First-principles data

formula & space group & theory & remark & result \\
\hline
Ti$_2$SnO$_5$ (titanium tin oxide) & #14 & r2SCAN & - & unit cell volume (Z = 4) 412.8 Å³ \\
CuGeSiTi & #129 & r2SCAN & - & conventional cell volume (Z = 2) 113.5 Å³ \\
SrOsO3 & Pnma & r2SCAN & - & unit-cell volume 246.6 Å³; number of formula units Z 4; volume per atom 12.33 Å³ \\
KSr$_2$Cu$_2$ intermetallic & #187 & r2SCAN & - & volume of the unit cell 193.4 Å³; number of formula units Z 1; volume per atom 38.67 Å³ \\
ε-H$_2$Hf & - & r2SCAN & - & cell volume (6 atoms) 51.69 Å³; volume per atom 8.615 Å³ \\
rhombohedral BiFeO$_3$ & - & r2SCAN & - & volume of the conventional unit cell (hexagonal axes) 373.4 Å³; number of atoms in the cell 30 \\
BiI$_2$ (bismuth iodide) & #12 & HSE06+D3(BJ) & - & volume of the unit cell 460.1 Å³; number of formula units Z 4 \\
HfO$_8$Si$_2$Sn & #71 & PBEsol & - & unit cell volume (24 atoms) 240.8 Å³; volume per atom 10.03 Å³ \\
CaMgAl intermetallic & #74 & r2SCAN & - & volume of the conventional unit cell 291.6 Å³; number of formula units Z 4 \\
SrCu$_4$P$_3$ (strontium copper phosphide) & #123 & r²SCAN+rVV10 & - & volume of the conventional unit cell 121.1 Å³; number of formula units Z 1 \\
HfN (hafnium nitride) & #194 & PBE & - & unit-cell volume 46.73 Å³; number of atoms in the cell 4 \\
CaLaPt intermetallic & #38 & r2SCAN & - & conventional cell volume (Z = 2) 188.5 Å³ \\
ScZrSi (scandium zirconium silicide) & #129 & MACE-MPA-0 (machine-learned potential) & - & unit cell volume 119.3 Å³; number of formula units Z 2 \\
HfW$_3$O$_8$ (hafnium tungsten oxide) & #1 & PBE & - & unit-cell volume (12 atoms) 129.4 Å³ \\
FeIr$_2$Rh intermetallic & #119 & r2SCAN & doubtful & volume of the unit cell 109.3 Å³; number of formula units Z 2; volume per atom 13.66 Å³ \\
Na$_3$Ni$_4$O$_8$ (sodium nickel oxide) & #12 & r²SCAN+U & - & unit cell volume (30 atoms) 307.5 Å³; volume per atom 10.25 Å³ \\
C$_3$MoNTi$_3$ & #160 & GFN1-xTB (tight binding) & - & cell volume V (hexagonal axes, 24 atoms) 237.3 Å³ \\
BaLa4S6 & Cmcm & r²SCAN+rVV10 & - & volume of the conventional unit cell (Z = 4) 1214 Å³ \\
As$_2$Ga$_4$NP & #40 & PET-OMAD-S+D3(BJ) (machine-learned potential) & - & unit-cell volume (32 atoms) 578.7 Å³ \\
ordered Cd$_{0.5}$Zn$_{0.5}$Se$_{0.5}$S$_{0.5}$ & #24 & r2SCAN & - & unit-cell volume (16 atoms) 381.4 Å³ \\
CaZn2SiAs & I4mm & LDA & - & volume of the conventional unit cell (Z = 2) 180.2 Å³; volume per atom 18.02 Å³ \\
Sr$_2$ScAlO$_6$ (strontium scandium aluminum oxide) & #225 & SCAN & - & unit cell volume 489.3 Å³; number of atoms in the cell 40 \\
WRu$_6$Si$_5$ (tungsten ruthenium silicide) & #65 & HSE06 & - & unit cell volume 306.6 Å³; number of formula units Z 2 \\
CmAsO$_3$ & #11 & r2SCAN & - & cell volume V (10 atoms) 133.9 Å³; volume per atom 13.39 Å³ \\